DFT results

When orthorhombic Cd<sub>2</sub>ZnO<sub>3</sub>(0 1 0) [Imm2, orthorhombic] (outermost layer Cd, subsurface O) is calculated with DFT (r2SCAN), the surface energy is 1.0 J/m^2.